Calculated properties

intermetallic Y₂MgAl (P4/mmm, No. 123) / r²SCAN / unit-cell volume 101.5 Å³ / number of atoms in the cell 4